Computed values

Q: What does revPBE give for monoclinic Nb2O15Pb2Se4 (space group No. 15)?
A: The unit cell volume is 1609 Å³, the number of atoms in the cell is 92 and the volume per atom is 17.49 Å³.

Q: What does SG4 give for monoclinic BGa3LuY3 (space group No. 8)?
A: The cell volume is 337.1 Å³ and the number of atoms in the cell is 16.